{"compound": "1L-GaS/Pb(100)", "method": "r²SCAN+rVV10 with HSE06 band edges", "remark": "this method failed a lab check: a barrier's change between two contacts, against spectra", "n-type SBH [eV]": 0.454, "p-type SBH [eV]": 2.82}
{"compound": "SixZr1−xO2 (x = 0.7)/1L-MoS2 heterojunction", "method": "r²SCAN with hybrid band edges", "remark": "a learned potential made the glass; this method failed its lab check", "conduction band offset (CBO, barrier for electrons) [eV]": 2.705, "valence band offset (VBO, barrier for holes) [eV]": 3.397}
{"compound": "In(101) on Ta3N5(110) (pseudobrookite structure)", "method": "r²SCAN+rVV10 with HSE06 band edges", "n-type SBH [eV]": 0.22}
{"compound": "Sb(0001)/ZrO2(101) (tetragonal zirconia type) stack", "method": "r²SCAN+rVV10 with HSE06 band edges", "n-type SBH [eV]": 1.98}
{"compound": "P63/mmc Pt2B(0001) on Aea2 Si2CN4(100)", "method": "r²SCAN+rVV10 with HSE06 band edges", "remark": "this method failed a lab check: a barrier's change between two metals on one substrate", "n-type SBH [eV]": 3.62, "p-type SBH [eV]": 2.15}
{"compound": "film of TiSi2(010) (Cmcm) on cubic BeS(110)", "method": "r²SCAN+rVV10 with HSE06 band edges", "remark": "this method failed a lab check: a barrier's change between two metals on one substrate", "n-type SBH [eV]": 1.50, "p-type SBH [eV]": 2.58}
{"compound": "film of tetragonal Sn(110) on rhombohedral ScAlCO(01-12)", "method": "r²SCAN+rVV10 with HSE06 band edges", "remark": "this method failed a lab check: a barrier's change between two metals on one substrate", "n-type SBH [eV]": 0.61, "p-type SBH [eV]": 0.56}
{"compound": "P4/mmm NbIr(110) on P-43m Cu3VSe4(100)", "method": "r²SCAN+rVV10 with HSE06 band edges", "remark": "this method failed a lab check: a barrier's change between two metals on one substrate", "n-type SBH [eV]": 0.650, "p-type SBH [eV]": 1.05}